First-principles data

CoPt2Ni2 [R3m] by PBE (remark: another spin order may be lower) -> total spin moment 3.73 μB/formula unit
KCrI4 [R-3] by PBE -> total spin moment 3.0 μB/formula unit
BaZn3 [Pmmn] by r2SCAN+rVV10 -> total spin moment 0.00 μB/formula unit
Sr3Nb2CS4 [P2/m] by r²SCAN -> total spin moment 0.00 μB/formula unit
SrCaFeN2 [C2/m] by PBEsol (remark: not the ground state) -> total spin moment 1.99 μB/formula unit
CrClF [Pmmn] by r2SCAN+rVV10 -> total spin moment 0.00 μB/formula unit
RbNiPuBr6 [P-31c] by r2SCAN+U -> total spin moment 0.00 μB/formula unit
LaMnMg2 [P4/mmm] by PBEsol (remark: another spin order may be lower) -> total spin moment 3.59 μB/formula unit
Tl2AgCuF6 [Fm-3m] by HSE06 -> total spin moment 0.00 μB/formula unit
Fe3GaO6 [Pna21] by r²SCAN -> total spin moment 5.0 μB/formula unit
HfNbS6 [Pm] by r2SCAN+D4 -> total spin moment 0.00 μB/formula unit
LiPtSi [P4/nmm] by PBE -> total spin moment 0.00 μB/formula unit